Calculated properties

Task: estimate the DFT (PBEsol) result for Sr2Fe2OS2Cl2 [I4/mmm, No. 139] (-1% uniaxial strain parallel to [001]) (remark: without LO-TO splitting).
Answer: maximum zone-center phonon frequency (no LO-TO splitting) 350 cm⁻¹

Q: What does DFT (r2SCAN) give for Y3O3S [R-3, No. 148] (remark: without LO-TO splitting)?
A: The maximum zone-center phonon frequency (no LO-TO splitting) is 513 cm⁻¹.

Task: estimate the DFT (r2SCAN) result for ZnGaAlF6 [P312, No. 149] (remark: without LO-TO splitting).
Answer: maximum zone-center phonon frequency (no LO-TO splitting) 566 cm⁻¹

Q: What does DFT (r2SCAN) give for SrNb4O11 [P6322, No. 182] (remark: without LO-TO splitting)?
A: The maximum zone-center phonon frequency (no LO-TO splitting) is 882 cm⁻¹.

Task: estimate the DFT (r2SCAN) result for AuSn2In [I-4m2] (on the lattice of AuAg2In) (remark: without LO-TO splitting).
Answer: maximum zone-center phonon frequency (no LO-TO splitting) 211 cm⁻¹

Q: What does hybrid DFT (HSE06) give for PtPdGeSi [P4mm, No. 99] (remark: without LO-TO splitting)?
A: The maximum zone-center phonon frequency (no LO-TO splitting) is 330 cm⁻¹.

Q: What does hybrid DFT (HSE06) give for Mg2Zn3SSe4 [R3m] (+0.8% biaxial strain in the (10-10) plane) (remark: without LO-TO splitting)?
A: The maximum zone-center phonon frequency (no LO-TO splitting) is 333 cm⁻¹.

Task: estimate the DFT (r2SCAN) result for BaGeV2O8 [C2/m, No. 12] (remark: without LO-TO splitting).
Answer: maximum zone-center phonon frequency (no LO-TO splitting) 971 cm⁻¹